formula	symmetry	method	result
tetragonal SrAg2Pb2	P4/nmm, #129	DFT-LDA	cell volume V 256.1 Å³; number of formula units Z 2; volume per atom 25.61 Å³
cubic PdSi	F-43m, #216	PET-OMAD-S (machine-learned potential)	cell volume V (Z = 4) 156.0 Å³
monoclinic LuHfSbO6	P2, #3	r2SCANh	cell volume V 418.0 Å³; number of formula units Z 4; volume per atom 11.61 Å³
Ir7Al	P4/mmm	DFT (r2SCAN)	cell volume V (Z = 1) 112.7 Å³
tetragonal Ta4Nb3	I4/mmm, #139	DFT (r2SCAN)	cell volume V 252.9 Å³; number of atoms in the cell 14
tetragonal PtCu	P4/mmm, #123	DFT-LDA	cell volume V 25.89 Å³; number of atoms in the cell 2
MgZnGa	P63/mmc	PET-OMat-S (machine-learned potential)	cell volume V (6 atoms) 108.4 Å³
monoclinic Lu4Fe3O12	C2/m, #12	DFT (r2SCAN)	cell volume V 428.3 Å³; number of atoms in the cell 38
tetragonal Co4Pd3Pt	I4/mmm, #139	MACE-MPA-0 (machine-learned potential)	cell volume V 214.9 Å³; number of formula units Z 2
NbCo	Pnma	DFT (PBEsol)	cell volume V 218.2 Å³; number of formula units Z 8; volume per atom 13.64 Å³
CoFeB	Ima2	DFT (PBEsol)	cell volume V (12 atoms) 102.5 Å³
monoclinic Sr2Mg2SiSn	P2_1/m, #11	HISS	cell volume V 335.9 Å³; number of formula units Z 2
tetragonal MgGeP2	I-42d, #122	DFT (r2SCAN)	cell volume V 352.5 Å³; number of atoms in the cell 16
Ti3Co4Ag	C2/m	DFT (PBEsol)	cell volume V (Z = 2) 201.8 Å³
monoclinic TiTaC2	P2/m, #10	MACE-MPA-0 (machine-learned potential)	cell volume V 128.1 Å³; number of formula units Z 3
trigonal Ca3Cu2	P-3m1, #164	DFT (r2SCAN)	cell volume V (5 atoms) 133.3 Å³; volume per atom 26.67 Å³